Simulation summary

| Compound | Symmetry | Case | Method | Result |
|---|---|---|---|---|
| monoclinic ZnCoGe2O6 | No. 14 | - | HSE06 | computed smallest direct band-gap energy E_g,dir 3.11 eV |
| tetragonal Ba2ZnTe2F2 | No. 115 | - | r²SCAN+rVV10 shifted to the HSE06 gap | long-wavelength refractive index 2.32; optical permittivity ε_opt 5.39; n(589 nm) 2.49; static electronic birefringence 0.115; optical anisotropy Δn (589 nm) 0.165; direct optical absorption onset E_onset at 1 μm⁻¹ 2.68 eV |
| orthorhombic LiUHfS4 | No. 74 | - | r²SCAN | N(E_F) including spin-orbit coupling 0.22 per eV per atom |
| stannite-type Cu2ZnSiTe4 | - | C(Si), 1-in-5 replacement | r²SCAN+rVV10 | ΔE_sub 3.57 eV |
| zircon-type ScAsO4 | I41/amd | - | r²SCAN | E_f -2.47 eV atom⁻¹ |
| trigonal Mg2ZnF6 | No. 164 | 600 K | r²SCAN | lattice thermal conductivity (κ_l) along [100] 2.6 W/(m K); κ_L,b 2.6 W/(m K); κ_L along c 1.9 W/(m K) |
| monoclinic Cs3Bi2NpS6 | No. 12 | - | r²SCAN+rVV10 | unsigned on-site spin magnetic moment (Np, w/ SOC) 3.50 μB |
| NaCl-type LuBi | - | - | r²SCAN+rVV10 | shear elastic modulus 41 GPa; tensile modulus 101 GPa |